Calculated properties

When the Sr-In-Sn compound Sr₃In₂Sn (space group No. 65) is calculated with r²SCAN, the ω_p is 3.72 eV, the v_F,rms is 7.81 ×10⁵ m/s, the ρ_0 × λ is 29.1 ×10⁻¹⁶ Ω m², the minimum plasma energy ħω_p is 2.44 eV, the ω_p,max is 5.07 eV and the ρλ along the most favorable axis is 17.0 ×10⁻¹⁶ Ω m².